Computed values

* RbSiS3 in P-1: r²SCAN+rVV10 conduction-band density-of-states effective mass 1.5 m_0, Nc at room temperature 4.6e+19 cm⁻³, energy of the next conduction band above the lowest one 0.48 eV, hole effective mass mp* 1.4 m_0, valence band DOS mass 2.2 m_0, effective DOS Nv (T = 300 K) 8.4e+19 cm⁻³
* F8 Hg2 Ni1 in C2/m, monoclinic: r²SCAN+U+rVV10 conduction-band density-of-states effective mass 6.1 m_0, Nc at room temperature 3.7e+20 cm⁻³, energy of the next conduction band above the lowest one 0.16 eV, hole effective mass mp* 2.3 m_0, valence band DOS mass 10 m_0, effective DOS Nv (T = 300 K) 8.5e+20 cm⁻³
* Ir1 P1 Sb1 in P21/c, monoclinic, +3% biaxial strain parallel to (001): HSE06 hybrid DFT computed smallest direct gap 1.295 eV
* Ir2 Np1 Si2 in P4/nmm, tetragonal, +1.5% uniaxial strain parallel to [001]: r2SCAN meta-GGA (remark: not the ground state) magnetic moment per atom 0.73 μB/atom
* cubic BN(110) with an orthorhombic Ba2ZnAs2(010) overlayer: r²SCAN+rVV10 with HSE06 band edges valence-band edge of Ba2ZnAs2 above that of BN 4.05 eV, conduction-band edge of Ba2ZnAs2 above that of BN -0.630 eV
* spinel ZnAl2Se4, holes: HSE06 + spin-orbit coupling maximum S²σ/τ at room temperature 38 ×10¹⁰ W/(m K² s), maximum S²σ/τ at 600 K 63 ×10¹⁰ W/(m K² s), maximum S²σ/τ at 900 K 76 ×10¹⁰ W/(m K² s)
* In1 La1 O1 Sr2 in P4/mmm, tetragonal: r²SCAN+rVV10 D(EF) 0.15 per eV per atom
* interface of InP with HgxMg1−xSe (x = 0.375) grown on InP(110): HSE06 + spin-orbit coupling (remark: this method failed a lab check: barrier for electrons) conduction-band edge of Hg0.375Mg0.625Se above that of InP -0.135 eV
* C10H16O5 in P21, monoclinic: r2SCAN meta-GGA r2SCAN gap without SOC 4.81 eV
* Ba3 Ge3 Zn2 in Cmcm, orthorhombic: r2SCAN meta-GGA color coordinate L* 78, CIE 1976 a* coordinate 0.00, b* coordinate in CIELAB colour space -2, CIELAB chroma C* 2
* NaZn4P3 in R-3m: r2SCAN meta-GGA in-plane electron effective mass m*ab 0.26 m_0, me* along c 0.45 m_0
* F6 Pd1 Tl2 in Fm-3m, cubic: r2SCAN meta-GGA (remark: doubtful: two programs disagree under PBEsol) computed band gap 1.95 eV